formula	space group	case	functional	remark	result
orthorhombic K2PtS2 (001) on tetragonal ZnF2 (100)	-	-	r²SCAN+rVV10 with HSE06 band edges	-	barrier height for holes going from K2PtS2 to ZnF2 5.39 eV; barrier height for electrons going from ZnF2 to K2PtS2 1.64 eV
Cs2F5Sb	Cmcm	-	hybrid DFT (HSE06)	-	calculated bandgap energy 6.17 eV
IrMgO6Yb2	R-3	-	hybrid DFT (HSE06)	-	magnitude of the largest Yb magnetic moment within atomic spheres 0.97 μB; magnitude of the largest Ir magnetic moment within atomic spheres 0.54 μB
SbBr3	Pnma	-	r²SCAN with spin–orbit coupling	-	magnitude of the valence-band spin splitting 0.00 meV; coefficient α of the SOC-induced valence-band spin splitting 0.00 eV Å; SOC-induced conduction-band spin splitting 0.00 meV; conduction-band spin-splitting coefficient α 0.00 eV Å
In0.1875Ga0.8125As0.0625Sb0.9375–In0.1875Al0.8125As0.125Sb0.875 heterointerface, pseudomorphic on GaSb(001)	-	-	HSE06 with spin–orbit coupling	-	barrier height for electrons going from In0.1875Ga0.8125As0.0625Sb0.9375 to In0.1875Al0.8125As0.125Sb0.875 0.622 eV; barrier height for holes going from In0.1875Ga0.8125As0.0625Sb0.9375 to In0.1875Al0.8125As0.125Sb0.875 0.406 eV; calculated E_g(In0.1875Ga0.8125As0.0625Sb0.9375) 0.380 eV; calculated E_g(In0.1875Al0.8125As0.125Sb0.875) 1.41 eV
AlCoMnTa	F-43m	-	DFT (r2SCAN)	-	bulk modulus B 228 GPa
FeNi4Zr	F-43m	-	DFT (r2SCAN)	-	J_s 0.65 T; spin polarisation at the Fermi level -32 %
GaNb2Pt	P4/mmm	-	DFT (r2SCAN)	-	average Nb Bader charge 0.85 e; average Pt Bader charge -1.57 e; average Ga Bader charge -0.13 e
ClHgIn	I4/mmm	zinc replacing indium, substituted fraction x = 1/10	MACE-MPA-0 (machine-learned potential)	doubtful: it includes the strain energy of another functional's geometry	ΔE_sub 0.98 eV
cristobalite-type BAsO4	I-4	-	DFT (r2SCAN)	-	C11 126 GPa; C12 -14.6 GPa; C13 50.1 GPa; C33 124 GPa; C44 56.5 GPa; C66 42.1 GPa
B2C3Tb2	Cmmm	-	DFT (r2SCAN)	-	bare plasma frequency ω_pl 3.40 eV; Fermi-surface rms average of v_F 6.11 ×10⁵ m/s; bulk resistivity × electron mean free path 28.4 ×10⁻¹⁶ Ω m²; minimum unscreened plasma frequency 3.20 eV; maximum Drude plasma frequency 3.49 eV; best-axis ρλ 25.4 ×10⁻¹⁶ Ω m²
Na3Li(SO4)2·6H2O	R3c	-	r²SCAN+D3	-	G_iso 16.7 GPa; tensile modulus (isotropic) 43.5 GPa; aggregate Poisson's ratio 0.300; single-crystal elastic constant C11 60.3 GPa; single-crystal elastic constant C12 25.1 GPa; single-crystal elastic constant C13 23.5 GPa
Br10Ce6Ni	P-1	-	r²SCAN+rVV10	-	average volume per atom 33.9 A^3/atom
Hf2N3Sc	P-3m1	-	DFT (r2SCAN)	-	C11 497 GPa; C12 130 GPa; C13 145 GPa; C33 473 GPa; C44 195 GPa; C14 23.8 GPa
AlFe5S8	R-3m	-	DFT (r2SCAN)	-	average volume per atom 17.5 A^3/atom
Bi2MnO6Sc	C2/c	-	Boltzmann equation in r²SCAN+U	without scattering by spins	ratio of maximum to minimum directional lattice thermal conductivity at 300 K from the Boltzmann transport equation with r2SCAN+U 1.32; κ_lat along the lowest-conductivity axis (T = 300 K, BTE, r²SCAN+U) 1.97 W/m·K; mean phonon thermal conductivity κ_ph at 300 K calculated using r2SCAN with a Hubbard U correction 2.34 W/m·K